Calculated properties

CaNi3Zn2 (space group P6/mmm, No. 191) / DFT-r2SCAN / unit cell volume: 87.24 Å³ / number of atoms in the cell: 6
Ni2AgSn (space group Fm-3m, No. 225) / MACE-MPA-0 (machine-learned potential) / unit cell volume (Z = 4): 235.8 Å³
CeRh2P2 (space group P4/nmm, No. 129) / DFT-PBE / unit cell volume: 167.5 Å³ / number of atoms in the cell: 10
Ta8Ru3Mg (space group P4/mmm, No. 123) / DFT-r2SCAN / unit cell volume: 203.8 Å³ / number of atoms in the cell: 12
Si3Ge5 (space group P-43m, No. 215) / DFT-r2SCAN / unit cell volume: 173.4 Å³ / number of formula units Z: 1 / volume per atom: 21.67 Å³
C8H15F3N4O4 (space group P21, No. 4) / r2SCAN+rVV10 / unit cell volume (68 atoms): 588.9 Å³
C3Si2 (space group R3m) / DFT-PBEsol / unit cell volume (hexagonal axes, Z = 6): 290.7 Å³
Ag2CuPSe4 (space group I-4, No. 82) / PET-MAD-S 1.6 (machine-learned potential) / unit cell volume: 374.0 Å³ / number of atoms in the cell: 16
Ca3Pd2Ag (space group P4/mmm, No. 123) / r2SCAN+SOC / unit cell volume: 136.0 Å³ / number of atoms in the cell: 6 / volume per atom: 22.67 Å³
Hf6S6Te5Se (space group P31m, No. 157) / PBE+D3(BJ) / unit cell volume: 442.1 Å³ / number of formula units Z: 1
SrPdAs2O6 (space group R3m, No. 160) / MACE-MPA-0 (machine-learned potential) / unit cell volume (hexagonal axes, 30 atoms): 519.7 Å³ / volume per atom: 17.32 Å³
Cu4SnSiS6 (space group Cm, No. 8) / DFT-HSE06 / unit cell volume: 459.0 Å³ / number of formula units Z: 2 / volume per atom: 19.13 Å³
Ga5N2PAs2 (space group R3m, No. 160) / PET-OMat-S (machine-learned potential) / unit cell volume (hexagonal axes): 542.8 Å³ / number of atoms in the cell: 30
KNiH3 (space group P63/mmc, No. 194) / r2SCAN+rVV10 / unit cell volume: 122.8 Å³ / number of atoms in the cell: 10 / volume per atom: 12.28 Å³
ThMn2Si2 (space group I4/mmm, No. 139) / DFT-r2SCAN / unit cell volume (Z = 2): 176.5 Å³ / volume per atom: 17.65 Å³
Zr2NiSi (space group Amm2, No. 38) / DFT-r2SCAN / unit cell volume: 139.4 Å³ / number of formula units Z: 2 / volume per atom: 17.43 Å³
Ag3Au2CuSn6 (space group R-3) / PET-OMAD-S (machine-learned potential) / unit cell volume (hexagonal axes, 36 atoms): 786.6 Å³
NaOsO3 (space group Pnma, No. 62) / MACE-MPA-0 (machine-learned potential) / unit cell volume (Z = 4): 222.1 Å³
ScInGaN3 (space group P-3m1, No. 164) / PET-OMAD-S (machine-learned potential) / unit cell volume: 132.5 Å³ / number of formula units Z: 2
NiCu (space group Pm-3m, No. 221) / WC / unit cell volume (2 atoms): 21.77 Å³ / volume per atom: 10.88 Å³
Nb3Te (space group Pm-3n) / DFT-r2SCAN / unit cell volume (8 atoms): 146.3 Å³
gamma-indium sesquiselenide (space group P61, No. 169) / r2SCANh / unit cell volume (30 atoms): 892.8 Å³
ZnCo(SeO3)2 (space group Pnn2, No. 34) / r2SCAN+U / unit cell volume (20 atoms): 323.6 Å³
PdIrF6 (space group R-3, No. 148) / DFT-r2SCAN / unit cell volume (hexagonal axes): 316.1 Å³ / number of atoms in the cell: 24